Simulation summary

crystal & space group & method & result \\
\hline
orthorhombic Mg2 S1 Se3 Te4 Zn6 & #42 & r2SCAN & unit cell volume (64 atoms) 1669 Å³ \\
trigonal In3 P1 Sb2 & #156 & PET-OMat-S (machine-learned potential) & unit cell volume (6 atoms) 198.5 Å³ \\
monoclinic Al2 Ca3 Tl4 & #12 & WC & unit cell volume 459.4 Å³; number of formula units Z 2; volume per atom 25.52 Å³ \\
tetragonal S2 Te1 Zn3 & #119 & PBEsol & unit cell volume (Z = 2) 263.1 Å³ \\
hexagonal La5 Pb3 & #193 & PBE & unit cell volume (16 atoms) 568.2 Å³ \\
Li2Cu2O3 & I41/amd & r2SCAN & volume of the unit cell (28 atoms) 328.5 Å³ \\
cubic Co5 Ni1 S8 & #216 & r2SCAN & cell volume (56 atoms) 823.8 Å³ \\
ScInNb2S8 & P2 & HSE06 & volume of the unit cell 256.3 Å³; number of atoms in the cell 12 \\
triclinic C11H12ClNO4 & #2 & r2SCAN+rVV10 & conventional cell volume (Z = 2) 537.1 Å³; volume per atom 9.260 Å³ \\
monoclinic In2 S2 Te2 Y1 & #8 & PBEsol & unit cell volume 383.1 Å³; number of atoms in the cell 14 \\
monoclinic scandium(III) telluride & #11 & r2SCAN+rVV10 & cell volume V 300.4 Å³; number of atoms in the cell 10 \\
La2C3 & I-43d & r2SCAN+rVV10 & unit cell volume 681.6 Å³; number of formula units Z 8 \\
Ca2MgHg3O6 & C2/m & MACE-MPA-0+D3(BJ) (machine-learned potential) & unit cell volume 383.0 Å³; number of formula units Z 2; volume per atom 15.96 Å³ \\
tetragonal Cs2 Fe1 Ge1 Te4 & #121 & r2SCAN & cell volume V 610.1 Å³; number of formula units Z 2 \\
trigonal Hf1 S6 Ti1 Zr1 & #156 & rVV10 & unit cell volume 196.4 Å³; number of formula units Z 1 \\
monoclinic O7 Si2 Sn1 Ti1 & #5 & PBEsol & volume of the conventional unit cell (22 atoms) 259.0 Å³ \\
YAlB2O6 & R-3 & PBEsol & unit cell volume (hexagonal axes, 30 atoms) 290.9 Å³; volume per atom 9.697 Å³ \\
rhombohedral cadmium phosphorus triselenide & #148 & vdW-DF-cx & unit cell volume (hexagonal axes, Z = 3) 725.1 Å³ \\
trigonal Ba1 Mg1 Si2 Zn2 & #164 & r2SCAN & volume of the conventional unit cell (6 atoms) 127.7 Å³; volume per atom 21.28 Å³ \\
rhombohedral Al1 In4 N4 Sb1 & #160 & r2SCAN+rVV10 & cell volume (hexagonal axes, 30 atoms) 520.5 Å³ \\
BrCl & Cm & rVV10 & conventional cell volume 251.0 Å³; number of formula units Z 4 \\
orthorhombic BaZn2As2 & - & optB88-vdW & cell volume 471.0 Å³; number of formula units Z 4 \\
gamma-TiAl & P4/mmm & SCAN & conventional cell volume 32.06 Å³; number of atoms in the cell 2 \\
monoclinic Co3 Ni1 Te8 & #12 & r2SCAN+rVV10 & unit-cell volume 542.4 Å³; number of formula units Z 2; volume per atom 22.60 Å³ \\